Formula	Symmetry	Functional	Result
Rh$_{10}$FeNb$_5$C$_4$	P4/m	DFT (PBE)	unit-cell volume 268.6 Å³; number of formula units Z 1
HgF (dimercury difluoride)	I4/mmm	r²SCAN+D4	unit-cell volume 145.3 Å³; number of atoms in the cell 8
Ga3PAsSb	Cm	optPBE-vdW	unit-cell volume (Z = 2) 299.5 Å³
ReY$_3$O$_8$	P2$_1$/c	DFT (r2SCAN)	unit-cell volume 578.9 Å³; number of formula units Z 4
La8Mg2In	C2/m	DFT (r2SCAN)	unit-cell volume (22 atoms) 756.4 Å³
MoCrO$_6$	Pmm2	DFT (PBE)	unit-cell volume (8 atoms) 122.3 Å³; volume per atom 15.28 Å³
Sn$_2$SSe$_2$Te	Pm	rev-vdW-DF2	unit-cell volume 161.5 Å³; number of formula units Z 1
SnInAg$_2$	P4/mmm	DFT (PBEsol)	unit-cell volume (Z = 1) 81.07 Å³; volume per atom 20.27 Å³
Ni$_3$Co$_4$	Cm	DFT (PBEsol)	unit-cell volume 145.0 Å³; number of formula units Z 2; volume per atom 10.36 Å³
ScLuRb$_2$S$_4$	P$\bar{3}$m1	DFT (r2SCAN)	unit-cell volume (Z = 1) 201.7 Å³; volume per atom 25.21 Å³
Li2Ga2SeS3	Cm	DFT (PBEsol)	unit-cell volume 330.0 Å³; number of formula units Z 2
U3Ni3Sb4	I-43d	DFT (r2SCAN)	unit-cell volume 840.0 Å³; number of atoms in the cell 40; volume per atom 21.00 Å³
WTaC	P3m1	DFT (PBE)	unit-cell volume 39.78 Å³; number of atoms in the cell 3
B1 strontium monoxide	-	DFT-LDA	unit-cell volume (8 atoms) 131.0 Å³; volume per atom 16.38 Å³
MgBaO$_2$	Cmcm	DFT (r2SCAN)	unit-cell volume 251.5 Å³; number of formula units Z 4
K$_3$Rb$_3$TeS$_2$Se$_3$	R3	DFT-LDA	unit-cell volume (hexagonal axes) 1194 Å³; number of formula units Z 3